{"compound": "FePd8Au2", "space_group": "C2/m", "method": "DFT (r2SCAN)", "formation energy [eV/atom]": -0.11}
{"compound": "In2 Se1 Te2", "space_group": "Cc", "method": "hybrid DFT (HSE06)", "calculated band gap [eV]": 1.69}
{"compound": "Ir3Cu", "space_group": "R-3m", "method": "PBEsol + spin-orbit coupling", "electron phonon coupling lambda": 0.32, "three lowest branches share of lambda [%]": 31, "superconducting temperature [K]": 0.00, "superconducting temperature anisotropic [K]": 0.00, "Sommerfeld coefficient with phonon enhancement [mJ/(K² mol of formula units)]": 9.5, "states of both spins at Fermi level [per eV per atom]": 0.77}
{"compound": "Ge1 S1 Sn1 Te1", "space_group": "R3m", "method": "r2SCAN+rVV10", "formation energy [eV/atom]": -0.22}